compound, symmetry, theory, remark, result
ZrCo4Cd, F-43m, r2SCAN, -, density ρ 8.84 g/cc; cohesive energy (E_coh) 4.39 eV per atom; Fermi-level density of states 1.131 per eV per atom
V3Mn3Si2, R32, r2SCAN, -, density ρ 6.46 g/cc; E_compound − E_competing phases 33 meV per atom; cohesive energy (E_coh) 4.54 eV per atom; Fermi-level density of states 0.65 per eV per atom
FeCo6, R-3, r2SCAN+rVV10, -, density ρ 8.99 g/cc; cohesive energy (E_coh) 4.96 eV per atom; Fermi-level density of states 0.72 per eV per atom
NaRuFeP2, I-4m2, r2SCAN, -, density ρ 5.530 g/cc; nearest-neighbor distance averaged over all atoms 2.411 angstrom; a-axis length 3.902 angstrom; unit-cell parameter c 9.539 angstrom; average Na-site bond length (16 nearest neighbors) 3.055 angstrom
Ca3AuN, Pm-3m, r2SCAN, -, density ρ 4.96 g/cc; E_compound − E_competing phases 33 meV per atom; cohesive energy (E_coh) 3.74 eV per atom; Fermi-level density of states 0.52 per eV per atom
Ba2AuAs, Fm-3m, r2SCAN+rVV10, -, density ρ 7.31 g/cc; E_compound − E_competing phases 16 meV per atom; cohesive energy (E_coh) 3.97 eV per atom
Ni3SbAs, P-6m2, r2SCAN, -, density ρ 8.73 g/cc; E_compound − E_competing phases 79 meV per atom; cohesive energy (E_coh) 4.05 eV per atom; Fermi-level density of states 0.54 per eV per atom
Ba2RuTaO6, Fm-3m, r2SCAN, -, density ρ 8.13 g/cc; E_compound − E_competing phases 18 meV per atom; cohesive energy (E_coh) 6.28 eV per atom; Fermi-level density of states 0.37 per eV per atom
amorphous Sb50Te50, -, r2SCAN+rVV10, a learned potential made the glass, density ρ 5.914 g/cc; E 20.682 GPa; ⟨CN⟩ 2.692; average nearest-neighbor bond length 2.900 angstrom; formation energy 0.029 eV per atom
amorphous Al60La34Ta6 oxide, -, r2SCAN+rVV10, a learned potential made the glass, density ρ 4.80 g/cc
TiSn4O10, P-1, r2SCAN+rVV10, -, density ρ 6.47 g/cc; E_compound − E_competing phases 20 meV per atom; cohesive energy (E_coh) 5.37 eV per atom
amorphous Ge55Si45 oxide, -, r2SCAN+rVV10, a learned potential made the glass, density ρ 2.956 g/cc; E 52.345 GPa; ⟨CN_cation⟩ 4.010; average nearest-neighbor bond length 1.692 angstrom; formation energy -2.275 eV per atom